formula, symmetry, theory, remark, total spin moment [μB/formula unit]
Ir7Dy4Sb6, #229, GGA-PBE, 4f moments left out, 0.00
Ni20Ti3B6, #225, GGA-PBE, -, 0.00
PrZn, Pm-3m, r²SCAN, 4f moments left out, 0.00
AlRuCoY2, #44, r²SCAN, -, 0.00
PuHgO4, #14, r²SCAN, -, 2.00
MgGeTeO6, #163, r2SCAN+rVV10, -, 0.00
NiLa4N, #63, r²SCAN, -, 0.00
Cs2SnBi2, Ibam, HSE, -, 0.00
TlFeO4C, #189, r2SCAN+U, -, 0.00
CuRuO4, P2/c, r2SCAN+rVV10, -, 1.00
Sn2Ba3, #96, HSE, -, 0.00
Ta4C2N, #166, GGA-PBEsol, -, 0.00
Cu2USi2, #139, HSE, other calculations of this phase find no net moment, 2.73
Nb4MgSr23O32, #8, r²SCAN, -, 0.00
Cu4BaS3, #123, r²SCAN, -, 0.00
GeSi, #166, r²SCAN, -, 0.00
CoNiSi, F-43m, GGA-PBEsol, another spin order may be lower, 1.42
FeCo, #65, GGA-PBE, -, 4.26
D022 Pt3V, #139, GGA-PBEsol, in its own antiferromagnetic order, 0.00
NiK2H5, #123, r2SCAN+rVV10, -, 0.00
MoRb2Se4, #62, r2SCAN+rVV10, -, 0.00
CuCo5Ti6, #71, r²SCAN, -, 3.58
ZrOSe, #62, r²SCAN, -, 0.00
Rb2SnBr2Cl2, I4/mmm, r2SCAN+rVV10, -, 0.00
SnFe3, #225, GGA-PBE, -, 6.47
AgCuGaAlS4, I-4, r2SCAN+rVV10, -, 0.00
BaAs2S4, #9, HSEsol, -, 0.00
Ca2BaI3Br3, #10, GGA-PBE, -, 0.00
CuYOSe, #129, r2SCAN+rVV10, -, 0.00
Cu3TiP2, #166, r2SCAN+rVV10, -, 0.00
ZnB2O4, I-4, r2SCAN+rVV10, -, 0.00
Al2V6C, #71, r²SCAN, -, 0.00